- AlCl3 (C2/m): r²SCAN+rVV10 sliding energy barrier 0.83 meV/Å^2
- ordered InSe0.5S0.5 (P3m1): rev-vdW-DF2 sliding energy barrier 2.10 meV/Å^2, sliding energy barrier (higher value if there are two interlayer gaps) 2.10 meV/Å^2
- HfTeSe (P3m1): r²SCAN+D4 sliding energy barrier 1.89 meV/Å^2, sliding energy barrier (higher value if there are two interlayer gaps) 1.89 meV/Å^2
- MnTiSe4 (P2/m): r²SCAN+rVV10 sliding energy barrier 1.95 meV/Å^2, sliding energy barrier (higher value if there are two interlayer gaps) 1.95 meV/Å^2